NaAg2PS4 in I-42m by optB88-vdW -> unit cell volume (Z = 2) 366.8 Å³, volume per atom 22.93 Å³
ZrTiSi2 in Pmn21 by DFT-PBEsol -> cell volume 127.3 Å³, number of formula units Z 2
tetragonal Ba$_8$B$_{12}$S$_7$ in P4/mmm, no. 123 by r²SCAN+rVV10 -> cell volume V (27 atoms) 557.3 Å³
sursassite Mn$_2$Al$_3$Si$_3$O$_{11}$(OH)$_3$ by r²SCAN+U -> volume of the unit cell (50 atoms) 455.5 Å³
trigonal V$_2$C in P$\bar{3}$m1, no. 164 by DFT (r2SCAN) -> unit-cell volume 32.28 Å³, number of formula units Z 1, volume per atom 10.76 Å³
TlSr2OsO6 in P1 by DFT (r2SCAN) -> unit cell volume (20 atoms) 306.0 Å³, volume per atom 15.30 Å³
trigonal CdIn$_2$SnO$_6$ in P$\bar{3}$m1, no. 164 by r²SCAN+D3(BJ) -> volume of the conventional unit cell (Z = 1) 133.3 Å³
monoclinic Mg$_4$RuO$_5$ in C2/m, no. 12 by DFT (r2SCAN) -> volume of the unit cell (Z = 2) 189.6 Å³
cubic DyHfGa$_6$ in Fm$\bar{3}$m, no. 225 by DFT (r2SCAN) -> cell volume V (32 atoms) 568.6 Å³
monoclinic Cd$_2$Ge$_2$AsP$_3$ in Pc, no. 7 by DFT (r2SCAN) -> volume of the conventional unit cell (16 atoms) 369.9 Å³
monoclinic WTc$_3$N$_4$Cl$_8$ in C2, no. 5 by r²SCAN+U+rVV10 -> cell volume (Z = 2) 633.0 Å³
monoclinic Li$_2$PbUSe$_4$ in P2/m, no. 10 by DFT (r2SCAN) -> unit-cell volume 199.1 Å³, number of atoms in the cell 8
cubic Ge$_2$ZrTiO$_6$ in Fm$\bar{3}$m, no. 225 by DFT-PBE -> conventional cell volume 513.6 Å³, number of formula units Z 4
rhombohedral MgCdTi$_2$O$_6$ in R3, no. 146 by MACE-MPA-0 (machine-learned potential) -> volume of the conventional unit cell (hexagonal axes) 337.8 Å³, number of atoms in the cell 30
half-Heusler ZrNiSn by DFT-PBEsol -> conventional cell volume (12 atoms) 223.7 Å³, volume per atom 18.64 Å³
orthorhombic MgZnGeO$_4$ in Imma, no. 74 by MACE-MPA-0+D3(BJ) (machine-learned potential) -> cell volume V (28 atoms) 294.6 Å³
cubic BaS in F$\bar{4}$3m, no. 216 by DFT-PBEsol -> conventional cell volume 335.9 Å³, number of formula units Z 4
tetragonal ScZrN$_2$ in I4$_1$/amd, no. 141 by DFT (r2SCAN) -> unit cell volume (16 atoms) 187.0 Å³
rhombohedral Sb$_2$Te$_3$ by r²SCAN+rVV10 -> unit cell volume (hexagonal axes) 492.6 Å³, number of formula units Z 3
tetragonal MgZn$_2$S$_2$Se in I$\bar{4}$m2, no. 119 by DFT-PBEsol -> unit cell volume 256.3 Å³, number of formula units Z 2, volume per atom 21.36 Å³
trigonal Sc$_2$AuB$_3$ in P$\bar{3}$m1, no. 164 by DFT (r2SCAN) -> conventional cell volume (Z = 2) 148.3 Å³
hexagonal ZnBN in P$\bar{6}$m2, no. 187 by r²SCAN+rVV10 -> unit-cell volume (3 atoms) 35.52 Å³
orthorhombic Ta$_7$Mo in Cmmm, no. 65 by SevenNet-l3i5 (machine-learned potential) -> unit cell volume 288.1 Å³, number of formula units Z 2
rhombohedral BaBiO3 in R-3 by DFT (r2SCAN) -> conventional cell volume (hexagonal axes, 30 atoms) 497.4 Å³
cubic Hf$_6$NiPt in Pm$\bar{3}$, no. 200 by PET-OMat-S (machine-learned potential) -> cell volume V 155.8 Å³, number of atoms in the cell 8
cubic YbPdAuIn in F$\bar{4}$3m, no. 216 by DFT-PBEsol -> volume of the unit cell 309.9 Å³, number of atoms in the cell 16
triclinic C$_{16}$H$_{13}$N$_3$S in P$\bar{1}$, no. 2 by r²SCAN+rVV10 -> unit cell volume (66 atoms) 650.1 Å³
monoclinic Sr$_2$SiSe$_4$ in P2$_1$/m, no. 11 by r²SCAN+rVV10 -> unit cell volume 384.9 Å³, number of atoms in the cell 14
trigonal AgPt$_2$IrSe$_6$ in P$\bar{3}$1m, no. 162 by r²SCAN+rVV10 -> conventional cell volume (Z = 1) 220.5 Å³
monoclinic Ba$_2$SrTi$_3$O$_9$ in Cm, no. 8 by DFT (r2SCAN) -> unit cell volume (30 atoms) 379.4 Å³
tetragonal Pd$_2$CuAg in P4/mmm, no. 123 by DFT (r2SCAN) -> cell volume V (4 atoms) 58.72 Å³, volume per atom 14.68 Å³
rhombohedral AgCuAl in R3m, no. 160 by PET-MAD-S 1.6 (machine-learned potential) -> cell volume (hexagonal axes, Z = 3) 132.5 Å³